MoReTe4 (#187)
functional: rev-vdW-DF2
volume of the conventional unit cell: 153.0 Å³
number of formula units Z: 1

β-quartz GeO2
functional: DFT-PBE
cell volume V (9 atoms): 151.5 Å³